First-principles data

Formula & Symmetry & Theory & Result \\
\hline
Ta3Ag2 & Fmmm & r²SCAN & conventional cell volume 350.7 Å³; number of formula units Z 4 \\
PtIrSi$_{2}$ & Pmc2$_{1}$ & PET-OMat-S (machine-learned potential) & conventional cell volume 119.2 Å³; number of formula units Z 2; volume per atom 14.90 Å³ \\